Simulation summary

1. CeRu4Sn6 (space group I-42m): DFT (r2SCAN) states at Fermi level with spin-orbit coupling 0.44 per eV per atom
2. alpha-quartz SiO2, magnesium–potassium defect pair (Mg_Si–K_i): hybrid DFT (HSE06) (remark: the host may rearrange around Mg_Si–K_i(+1); Mg_Si–K_i(+1) may not be converged) net spin moment (charge +1) 0 μB